First-principles data

* oP10-CrB4: PBEsol+DMFT electronic specific-heat coefficient γ 1.290 mJ/(mol K²)
* NbWMo4 (Cmmm): PBEsol+DMFT electronic specific-heat coefficient γ 7.824 mJ/(mol K²)
* PtRhNi (P3m1): PBEsol+DMFT electronic specific-heat coefficient γ 30.30 mJ/(mol K²)
* Nb2V3Al (R-3m): PBEsol+DMFT electronic specific-heat coefficient γ 17.742 mJ/(mol K²)
* MgCo2In (P4/mmm): PBEsol+DMFT electronic specific-heat coefficient γ 9.068 mJ/(mol K²)
* Pb2RuTaO6 (P4/mmm), (110)-plane biaxial strain: +2%: PBEsol+DMFT electronic specific-heat coefficient γ 25.97 mJ/(mol K²)
* Sc4CoPd2Zn (R-3m): PBEsol+DMFT electronic specific-heat coefficient γ 12.360 mJ/(mol K²)
* Hf2TiN (Immm): PBEsol+DMFT electronic specific-heat coefficient γ 5.248 mJ/(mol K²)
* TiAl2(010) (Pmmn), slab thickness = 3.7 Å: PBEsol+DMFT electronic specific-heat coefficient γ 12.570 mJ/(mol K²)
* Pd3Cu2 (R-3m), at 8 GPa: PBEsol+DMFT electronic specific-heat coefficient γ 10.145 mJ/(mol K²)
* Ga2RuIr (Fm-3m): PBEsol+DMFT electronic specific-heat coefficient γ 2.676 mJ/(mol K²)
* BaRh2Sn (R-3m): PBEsol+DMFT electronic specific-heat coefficient γ 8.140 mJ/(mol K²)